Calculated properties

crystal; symmetry; case; theory; remark; result
Ba2Si (0 0 1); No. 62; Ba-terminated, with Si beneath, from the bulk band edges; hybrid DFT (HSE06); -; CBM depth below vacuum 1.63 eV
Rb2KCrI6; No. 148; -; r2SCAN+U+rVV10; -; "abs(CQ) for K 1.07 MHz; position of the highest-frequency peak in the potassium NQR spectrum 0.535 MHz; electric field gradient (EFG) Vzz at chromium nuclei -0.061 ×10²¹ V/m²; asymmetry parameter of the electric field gradient at Cr 0.00; abs(CQ) for Cr 0.223 MHz; position of the highest-frequency peak in the chromium NQR spectrum 0.111 MHz"
CaBiGaO5; No. 15; -; DFT (r2SCAN); -; "Ga 4p PDOS per atom integrated over occupied states 0.8; occupied Ga 4p band center relative to the valence band maximum -2.77 eV; O 2p PDOS per atom integrated over occupied states 5.0; occupied O 2p band center relative to the valence band maximum -1.69 eV"
TaV2 Laves phase; No. 227; uniaxial strain ∥ [110]: -1%; HISS; without LO-TO splitting; ω_max(Γ) 299 cm-1
Rb4ZrO4; No. 2; -; DFT (r2SCAN); -; volume per atom 23.0 Å^3/atom
UCo2; No. 227; -; DFT (r2SCAN); -; "real permittivity ε′ at 633 nm -4.0; ε″(633 nm) 36"
Ba2ZnTeO6; No. 225; free carriers (electrons); r2SCAN with spin–orbit coupling; -; "thermopower S with 1e+18 carriers/cm³ at 300 K -311 uV/K; thermopower S with 1e+19 carriers/cm³ at 300 K -134 uV/K; thermopower S with 1e+20 carriers/cm³ at 300 K -36 uV/K"
CuZn3InS5; No. 1; -; DFT (r2SCAN); -; "hole effective mass mh* at 13° from [010] 0.95 m₀; hole effective mass mh* at 13° from [100] 2.2 m₀; mh* (4° from c*) 4.8 m₀"
F-43m ScAuSn(100) on R-3m NaTlO2(10-14); -; -; r2SCAN+rVV10 with HSE06 band edges; -; "valence band offset of the film with respect to the substrate 2.11 eV; conduction band offset of the film with respect to the substrate 0.443 eV"
RaLaMgRuO6; I-4; -; DFT (r2SCAN); -; "Neel temperature 33 K; MFA critical temperature Tc 72 K; Weiss temperature θW -166 K; magnon bandwidth W 21 meV; fastest spin-wave speed 13 km/s; magnon velocity (minimum) 1.6 km/s"
half-Heusler HfIrSb; F-43m; temperature: 300; Boltzmann equation in r2SCAN; -; "avg. lattice thermal conductivity (LTC) at 300 K with the r2SCAN meta-GGA 22.3 W/m·K; minimum principal component of κph(300 K) from the BTE at the r²SCAN level 22.33 W/m·K; highest-to-lowest directional ratio of lattice thermal conductivity κl at 300 K obtained by solving the BTE with r2SCAN force constants 1.00; average phonon linewidth-to-frequency ratio at 300 K from the Boltzmann transport equation with r2SCAN 0.27 %; wave-like tunneling fraction of the lattice thermal conductivity at 300 K from the Boltzmann transport equation with r2SCAN 0.31 %"
Sr2CaInO; No. 123; -; r2SCAN+rVV10; -; "dip position in the reflection spectrum 700 nm; reflectance at the dip 32 %"
Li2CdGeS4; No. 121; -; hybrid DFT (HSE06); -; electron effective mass 0.26 m₀
ordered Sn0.3Si0.7; No. 119; constrained to the Ge3Si7 lattice; GFN1-xTB (tight binding); without LO-TO splitting; ω_max(Γ) 541 cm-1
LaNiCuGa (11-20); No. 160; 4.2 Å slab; DFT (PBEsol); -; work function 3.88 eV
HfTaCAs; No. 187; -; DFT (r2SCAN); -; "shear modulus 140 GPa; Young's modulus (Y) 344 GPa; Poisson's ratio ν 0.23; D_calc 12.5 g/cm³; bulk modulus under hydrostatic loading 209 GPa; universal anisotropy 0.26"
HfO2; Pca21; Al on Hf's site next to Ta on Hf's site; DFT (r2SCAN); "some electrons of Al_Hf–Ta_Hf(-5) may be the host's own; Al_Hf–Ta_Hf(-5) may not be converged; some electrons of Al_Hf–Ta_Hf(-6) may be the host's own; Al_Hf–Ta_Hf(-6) may not be converged"; trap level Et − Ev (5-/6-) 4.87 eV
La3CBi (0 1 2); No. 62; -; DFT (r2SCAN); -; work function 2.60 eV
La3Ta0.2Sb0.8O7; No. 63; chemically disordered alloy; DFT (r2SCAN); -; "mixing enthalpy -0.3 meV/atom; solid-solution interaction parameter W -0.017 eV per shared site; D_calc 6.65 g/cm³; relative volume deviation from Vegard's law 0.0 %"
ilmenite-type ZnSnO3; -; -; DFT (r2SCAN); -; "shear modulus 48 GPa; Young's modulus (Y) 131 GPa"
Cs3ZrOF5; No. 107; -; hybrid DFT (HSE06); -; theoretical band-gap energy 6.01 eV
trigonal Er2O2Se(0001) on top of cubic InP(110); -; -; r2SCAN+rVV10 with HSE06 band edges; 4f levels left out; "valence band offset of the film with respect to the substrate 0.319 eV; conduction band offset of the film with respect to the substrate 1.91 eV"
Ba5Ga; No. 123; -; MACE-MPA-0 (machine-learned potential); -; lowest zone-center optical phonon frequency (negative if imaginary) 25.02 cm-1
Fr2NaAlF6; No. 166; -; DFT (r2SCAN); -; "effective mass of conduction electrons within the a–b plane 0.42 m₀; effective mass of electrons along the crystallographic c axis 0.40 m₀"